formula & space group & method & result \\
\hline
Np2H2IBr3 & P3m1 & r2SCAN+rVV10 & sizes of spin moments (with spin-orbit coupling, Np) 3.22 μB \\
Yb2ZnOsO6 & C2/m & r2SCAN & sizes of spin moments (with spin-orbit coupling, Yb) 0.47 μB; sizes of spin moments (with spin-orbit coupling, Os) 1.23 μB \\
BaEuAu2As2 (barium europium gold arsenide) & P-3m1 & r2SCAN+rVV10 & sizes of spin moments (with spin-orbit coupling, Eu) 6.79 μB; net spin moment (with spin-orbit coupling) 6.91 μB per formula unit \\
Na2InPuBr6 (sodium indium plutonium bromide) & R3 & r2SCAN+U & sizes of spin moments (with spin-orbit coupling, Pu) 4.65 μB; net spin moment (with spin-orbit coupling) 4.86 μB per formula unit \\